{"formula": "SrIrSi", "sg": "P213", "xc": "r2SCAN, harmonic, at constant volume", "C_v (r2SCAN, harmonic, T = 298 K) [J/(mol K)]": 69.6}